First-principles data

According to r2SCAN with HSE06 band edges, Al on Zn's site in BaZn2(PO4)2 in P21/c (site 4e at 0.09 0.68 0.06, in the growth that favours it most) has a formation energy at the VBM for charge state +1 of -3.62 eV and a formation energy at the VBM for charge state -1 of 7.24 eV.
At the r2SCAN with HSE06 band edges level, a Cu interstitial (Cu_i) in CaCu2O4 in #88 (in equilibrium with the phases into which the crystal would decompose) shows a formation energy at the VBM for charge state +3 of -0.33 eV, a formation energy at the VBM for charge state +2 of -0.29 eV, a formation energy at the VBM for charge state +1 of 1.02 eV and a formation energy at the VBM for charge state 0 of 3.14 eV.